Calculated properties

1. CaGeO3 perovskite [Pnma], (012) surface: r2SCAN VBM depth below vacuum 6.84 eV